Calculated properties

crystal, space group, theory, result
β-MoGe2, No. 139, PBEsol, unit-cell volume (6 atoms) 88.98 Å³
wurtzite ZnSe, -, PBEsol, unit-cell volume 89.39 Å³; number of atoms in the cell 4
SnHfO4, No. 65, r²SCAN, unit-cell volume (12 atoms) 147.2 Å³
AlN, F-43m, SevenNet-l3i5 (machine-learned potential), unit-cell volume (8 atoms) 85.26 Å³; volume per atom 10.66 Å³
Pb8TeSSe6, No. 10, GFN1-xTB (tight binding), unit-cell volume 417.3 Å³; number of atoms in the cell 16; volume per atom 26.08 Å³
La2Lu2Ge2O, No. 139, r²SCAN, unit-cell volume (14 atoms) 327.1 Å³
Fe6OF11, No. 1, r2SCAN+U, unit-cell volume (Z = 1) 216.4 Å³
rock salt SnSe, No. 225, PET-OMAD-S (machine-learned potential), unit-cell volume (8 atoms) 210.3 Å³
Cu2CoBr4, No. 121, r2SCAN+rVV10, unit-cell volume 338.6 Å³; number of formula units Z 2
B1 GaN, -, PBEsol, unit-cell volume (8 atoms) 75.13 Å³
MgCr5S8, No. 119, r²SCAN, unit-cell volume (28 atoms) 516.6 Å³; volume per atom 18.45 Å³
AlAs, No. 55, r²SCAN, unit-cell volume (Z = 8) 373.3 Å³
Ba2LuO3F, No. 129, r²SCAN, unit-cell volume (Z = 2) 251.3 Å³
LaGa2P3, No. 38, r2SCAN+rVV10, unit-cell volume (24 atoms) 537.4 Å³
BaPoO3, No. 62, r2SCAN+rVV10, unit-cell volume (20 atoms) 335.6 Å³
PtPbCSn, P3m1, rev-vdW-DF2, unit-cell volume (Z = 2) 169.8 Å³
Rb2UO4, No. 139, PBEsol, unit-cell volume 261.1 Å³; number of formula units Z 2
InSiTe3, R-3, r2SCAN+rVV10, unit-cell volume (hexagonal axes) 939.0 Å³; number of atoms in the cell 30
LuZnGaO4, R3m, r2SCANh, "unit-cell volume (hexagonal axes, 21 atoms) 249.7 Å³; volume per atom 11.89 Å³"
Cu4P3Te4, No. 2, PBEsol, unit-cell volume 479.5 Å³; number of atoms in the cell 22; volume per atom 21.80 Å³
TiPd2NiGe2, No. 115, PBEsol, unit-cell volume 88.91 Å³; number of atoms in the cell 6
Ga2Sn2O3, No. 35, r2SCAN+rVV10, unit-cell volume (14 atoms) 232.0 Å³
ThPa2Te2, I4/mmm, r2SCAN+rVV10, unit-cell volume (Z = 2) 264.3 Å³
Ti3Mo2Co, No. 123, r2SCAN+rVV10, unit-cell volume 88.74 Å³; number of formula units Z 1
CoNb6, I4/mmm, r²SCAN, unit-cell volume (Z = 2) 235.6 Å³
SnBe4SSe4, Imm2, PET-MAD-S 1.6 (machine-learned potential), unit-cell volume (20 atoms) 390.9 Å³
Sr3Ta2TiO9, No. 164, rev-vdW-DF2, unit-cell volume 192.9 Å³; number of formula units Z 1
tetragonal SnP, -, PBE, unit-cell volume 90.53 Å³; number of formula units Z 2
Sn5SSe3Te, No. 107, HISS, unit-cell volume (20 atoms) 563.9 Å³; volume per atom 28.20 Å³
RbAcNb2O7, No. 123, r²SCAN, unit-cell volume 172.0 Å³; number of atoms in the cell 11
TiFeO3, R3m, PBE, "unit-cell volume (hexagonal axes, 15 atoms) 210.8 Å³; volume per atom 14.05 Å³"
GeSb2Se2Te2, No. 44, optB88-vdW, unit-cell volume 442.0 Å³; number of atoms in the cell 14